## Sc3Y3AsSe5 (Cm), fixed Y3Sc3AsS5 cell
DFT-PBEsol results
DOS within ~0.4 eV of EF: 0.421 states/eV per atom

## ZnPd4Sr2P3 (P-4m2), palladium-site cadmium (CdPd) (site 1 of 3), sublattice concentration 1/16
DFT-PBEsol results
DOS within ~0.4 eV of EF: 0.449 states/eV per atom

## HgZn3Pt4Zr8 (Immm), +3% equibiaxial strain in (001), other strain components zero
DFT-PBEsol results
DOS within ~0.4 eV of EF: 0.983 states/eV per atom
energy relative to the unstrained structure: 28.50 meV per atom
mean biaxial stress (tension positive): 7.862 GPa

## δ-WN (P-6m2), tungsten-site magnesium (MgW), sublattice concentration 1/18
DFT-r2SCAN results
DOS within ~0.4 eV of EF: 0.451 states/eV per atom

## NiCoPdPt3Ge6 (Pm)
DFT-PBEsol results
DOS within ~0.4 eV of EF: 0.235 states/eV per atom

## Sn8IrCa2 (P4/mmm), calcium-site strontium (SrCa), sublattice concentration 1/8
DFT-r2SCAN results
DOS within ~0.4 eV of EF: 0.364 states/eV per atom

## Ga5InFe2Y8 (I4/mmm)
DFT-PBEsol results
DOS within ~0.4 eV of EF: 0.805 states/eV per atom
spin polarization around the Fermi energy: -29.56 %
shear modulus (VRH average): 34.36 GPa
Young's modulus E in the Hill approximation: 88.69 GPa
elastic stiffness c11: 130.2 GPa
elastic stiffness c12: 25.52 GPa

## CuNi3Mn2 (P4/mmm)
DFT-r2SCAN results
DOS within ~0.4 eV of EF: 0.795 states/eV per atom
shear modulus (VRH average): 78.19 GPa
Young's modulus E in the Hill approximation: 201.6 GPa
frequency of the highest optical mode at Γ in the computed cell: 279.0 1/cm
largest local magnetic moment (spin contribution): 3.652 Bohr magnetons
VRH Poisson's ratio: 0.289

## In2PdNi (Pmm2), +1% biaxial strain parallel to (001)
DFT-HSE06 results
DOS within ~0.4 eV of EF: 0.292 states/eV per atom
energy relative to the unstrained structure: 1.648 meV per atom
mean biaxial stress (tension positive): 1.676 GPa

## Mg6InAl (P4/mmm), Ag substituting for Mg (next to 2 Al, 2 In and 8 Mg), 16.7% Ag
HSEsol results
DOS within ~0.4 eV of EF: 0.337 states/eV per atom

## L12 CrPt3 (Pm-3m)
r2SCAN+rVV10 results
DOS within ~0.4 eV of EF: 1.078 states/eV per atom
spin polarization around the Fermi energy: 50.88 %
largest local magnetic moment (spin contribution): 3.101 Bohr magnetons
measured: ordered moment 2.22 μB (for Cr, 300 K, ordered alloy)